Calculated properties

Crystal & Space group & Functional & Remark & Result \\
\hline
Cs$_3$FeCo$_2$F$_9$ & P6$_3$/mmc, No. 194 & PBE+U & another spin order may be lower & total spin moment 10.01 μB per formula unit \\
Nb$_2$FePt$_3$ & R-3m, No. 166 & DFT-LDA & not the ground state & total magnetic moment 2.29 μB/formula unit \\
MnCu$_8$ & I4/mmm, No. 139 & DFT (PBEsol) & not the ground state & net moment per formula unit 3.97 μB \\
PtPdCo$_6$Si$_4$ & Pm, No. 6 & hybrid DFT (HSE06) & another spin order may be lower & magnetic moment 7.45 μB/formula unit \\
K$_2$IrF$_6$ & P-3m1, No. 164 & LAK & other calculations of this phase find no net moment & magnetic moment 1.00 μB per formula unit \\
RbPdSn$_3$ & P6$_3$/mmc, No. 194 & r²SCAN+rVV10 & - & magnetic moment 0.00 μB per formula unit \\
YBi(BO3)2 & R-3 & DFT (r2SCAN) & - & magnetic moment 0.00 μB per formula unit \\
C$_2$N$_3$Br$_3$ & P2$_1$, No. 4 & r²SCAN+D4 & - & magnetic moment 0.00 μB per formula unit \\
Ti$_2$V$_5$W$_5$Cd$_6$ & Pmm2, No. 25 & DFT (r2SCAN) & - & total spin moment per formula unit 0.00 μB \\
Nb$_3$Mn$_2$Al$_{13}$ & Cmmm, No. 65 & DFT (PBE) & another spin order may be lower & total spin moment 3.74 μB per formula unit \\
OsW$_2$Te$_4$ & P-1, No. 2 & r²SCAN+rVV10 & - & net magnetic moment 0.00 μB/formula unit \\
CoNi$_5$Al$_2$ & I4/mmm, No. 139 & PBEsol+SOC & - & magnetic moment per formula unit 2.52 μB \\
In$_2$SbTe$_2$ & Cm, No. 8 & r²SCAN+rVV10 & - & net magnetic moment 0.00 μB/formula unit \\
CoAu$_2$O$_2$ & P-3m1, No. 164 & DFT (r2SCAN) & - & magnetic moment per formula unit 0.00 μB \\
PdSi$_6$ & C2/m, No. 12 & DFT (r2SCAN) & - & total magnetic moment 0.00 μB per formula unit \\
Cu$_3$Si$_2$Bi$_3$ & P6$_3$/mmc, No. 194 & r²SCAN+rVV10 & - & total spin moment per formula unit 0.00 μB \\
TiWB$_3$ & Cmcm, No. 63 & DFT (r2SCAN) & - & net magnetic moment 0.00 μB per formula unit \\
Hf$_3$N$_4$ & I-43m, No. 217 & DFT (r2SCAN) & - & M$_{tot}$ per f.u. 0.00 Bohr magnetons \\
Na$_3$TlF$_6$ & P2$_1$/c, No. 14 & DFT (r2SCAN) & - & magnetic moment per formula unit 0.00 μB \\
ScSb$_3$S$_6$ & P4/mmm, No. 123 & r²SCAN+rVV10 & - & M$_{tot}$ per f.u. 0.00 Bohr magnetons \\
VCo$_5$Al$_2$ & R-3m, No. 166 & DFT-LDA & doubtful: the run may have ended in a false, metastable or unconverged electronic or spin state & magnetic moment 0.01 μB/formula unit \\
Fe$_2$NiSn$_3$ & Cmmm, No. 65 & DFT (PBEsol) & other calculations of this phase find no net moment & M$_{tot}$ per f.u. 2.72 Bohr magnetons \\
BiAuSCl$_2$ & Cmcm, No. 63 & r²SCAN+D3 & - & total spin moment 0.00 μB/formula unit \\
VSnS$_4$ & P2/m, No. 10 & DFT (r2SCAN) & another spin order may be lower & total moment μ$_{tot}$ 0.99 μB per formula unit \\